Simulation summary

Task: estimate the PBEsol result for CaMgPH (space group P4/nmm).
Answer: unit cell volume (8 atoms) 134.8 Å³

Task: estimate the CHGNet 0.3.0+D3(BJ) (machine-learned potential) result for monoclinic Sc$_{2}$In$_{2}$Al$_{3}$N$_{7}$ (space group Cm, #8).
Answer: unit cell volume 293.9 Å³ and number of formula units Z 2

Task: estimate the MACE-MPA-0 (machine-learned potential) result for monoclinic Na$_{2}$Cu$_{2}$HfTe$_{4}$ (space group C2/m, #12).
Answer: unit cell volume (18 atoms) 467.5 Å³ and volume per atom 25.97 Å³

Q: What does PET-OMat-S (machine-learned potential) give for full-Heusler VMn$_{2}$Al?
A: The unit cell volume is 196.7 Å³ and the number of formula units Z is 4.